First-principles data

[rev-vdW-DF2] hafnium zirconium sulfide HfZr2S6 (P-31m): unit cell volume (Z = 1) = 200.2 Å³
[DFT-PBEsol] gold gallium phosphide Au4Ga3P3 (P3m1): unit cell volume (Z = 1) = 184.1 Å³
[SevenNet-l3i5+D3(BJ) (machine-learned potential)] TiSHCl (R3m): unit cell volume (hexagonal axes, 12 atoms) = 169.3 Å³, volume per atom = 14.11 Å³
[DFT (r2SCAN)] SrAgIn (C2/m): unit cell volume = 332.1 Å³, number of atoms in the cell = 12
[r2SCAN+rVV10] silver gold telluride Ag3AuTe2 (Pc): unit cell volume (Z = 2) = 294.7 Å³
[MACE-MPA-0 (machine-learned potential)] barium scandium bismuth oxide Ba2ScBiO6 (Fm-3m): unit cell volume (Z = 4) = 611.5 Å³
[DFT (r2SCAN)] nickel gold antimonide NiAuSb2 (P-3m1): unit cell volume = 81.44 Å³, number of formula units Z = 1
[DFT (r2SCAN)] yttrium tin fluoride Y2SnF8 (C2/m): unit cell volume = 291.9 Å³, number of formula units Z = 2
[DFT (r2SCAN)] yttrium zirconium tantalum oxide YZr2TaO8 (P2/c): unit cell volume = 295.2 Å³, number of atoms in the cell = 24, volume per atom = 12.30 Å³
[DFT (r2SCAN)] Li8La7Ge10 (Cmmm): unit cell volume = 1084 Å³, number of atoms in the cell = 50
[SevenNet-l3i5 (machine-learned potential)] Ru-Rh compound Ru3Rh2 (C2/m): unit cell volume = 280.2 Å³, number of formula units Z = 4
[r2SCAN+D4] AlPNCl5 (P-1): unit cell volume (Z = 2) = 421.9 Å³, volume per atom = 26.37 Å³
[WC] SrAu2Al2 (I4/mmm): unit cell volume (10 atoms) = 212.6 Å³, volume per atom = 21.26 Å³
[DFT (r2SCAN)] La-Lu compound La7Lu (Fm-3m): unit cell volume = 1148 Å³, number of formula units Z = 4
[DFT (r2SCAN)] YBi (P63/mmc): unit cell volume (8 atoms) = 256.8 Å³
[DFT (r2SCAN)] cubic perovskite SrFeO3 (Pm-3m): unit cell volume (5 atoms) = 56.36 Å³
[r2SCAN+rVV10] mercury cadmium zinc sulfide Hg2CdZnS4 (I-42m): unit cell volume (16 atoms) = 379.4 Å³, volume per atom = 23.71 Å³
[DFT-PBE] sodium chromium telluride NaCrTe3 (Cmcm): unit cell volume (20 atoms) = 628.2 Å³
[r2SCAN+rVV10] silver cobalt palladium arsenide AgCoPd2As2 (P-4m2): unit cell volume = 92.90 Å³, number of atoms in the cell = 6
[CHGNet 0.3.0 (machine-learned potential)] stannite Cu2CdSnSe4 (I-42m): unit cell volume = 406.4 Å³, number of formula units Z = 2, volume per atom = 25.40 Å³
[CHGNet 0.3.0 (machine-learned potential)] γ-TiFeH2 (Cmmm): unit cell volume (Z = 4) = 118.4 Å³
[r2SCAN+rVV10] V2Te (P4/nmm): unit cell volume = 110.0 Å³, number of atoms in the cell = 6
[DFT (r2SCAN)] La2IrGa (P21/m): unit cell volume (Z = 2) = 210.5 Å³
[PET-OMat-S+D3(BJ) (machine-learned potential)] indium gallium telluride InGaTe2 (P-6m2): unit cell volume = 259.7 Å³, number of formula units Z = 2
[PET-OMat-S (machine-learned potential)] Mo-Mn compound Mo3Mn5 (P4/mmm): unit cell volume = 104.4 Å³, number of formula units Z = 1
[r2SCAN+rVV10] Tl6SeI4 (P4/mnc): unit cell volume = 807.6 Å³, number of formula units Z = 2
[DFT-PBEsol] TiTaC2 (R-3m): unit cell volume (hexagonal axes) = 125.7 Å³, number of formula units Z = 3
[DFT (LDA)] L12 TaRh3: unit cell volume (Z = 1) = 55.72 Å³
[r2SCAN+rVV10] Cu-Bi compound CuBi (Pmma): unit cell volume (Z = 4) = 173.2 Å³
[r2SCAN+rVV10] yttrium indium fluoride YInF6 (R-3): unit cell volume (hexagonal axes) = 368.4 Å³, number of atoms in the cell = 24, volume per atom = 15.35 Å³
[GFN1-xTB (tight binding)] In4GaP3As2 (R3m): unit cell volume (hexagonal axes) = 778.8 Å³, number of atoms in the cell = 30
[HSE12s+SOC] La4ZrPb3O4 (I4mm): unit cell volume (24 atoms) = 583.7 Å³, volume per atom = 24.32 Å³